Calculated properties

Calculations on Bi2TiO5 [Cmc21] with r2SCAN yield a 2p-projected electron count per O site in the occupied bands of 4.9 and an oxygen 2p band centre (filled states only, valence band top at zero) of -2.36 eV.

Calculations on cubic double perovskite Ba2CaReO6 with r2SCAN yield a free-carrier plasma frequency of 1.60 eV, a Fermi-surface rms average of v_F of 1.98 ×10⁵ m/s, a ρ·λ of 41.6 ×10⁻¹⁶ Ω m² and a spin polarization P of the electric current of 100 %.

With r2SCAN, we obtain for Ga1 H6 Na3 [Cmc2_1] an EFG V_zz (Ga) of 4.01 ×10²¹ V/m², an electric field gradient asymmetry η at the gallium nucleus of 0.71, a size of the Ga NMR quadrupolar coupling C_Q of 16.6 MHz and a highest nuclear quadrupole resonance frequency of gallium of 8.97 MHz.

Calculations on Bi2 Ca1 O6 Si1 [Pna2_1] with r2SCAN yield a mean atomic volume of 14.4 Å³/atom.